formula; symmetry; functional; remark; net moment per formula unit [μB]
Sm4SeS3; C2/m, no. 12; r²SCAN; 4f moments left out; 0.00
Sr2Sn; Pnma, no. 62; r²SCAN; -; 0.00